Simulation summary

1. Pd2Sr3 (I4/mmm, #139): r²SCAN+rVV10 volume of the conventional unit cell (Z = 2) 303.9 Å³, volume per atom 30.39 Å³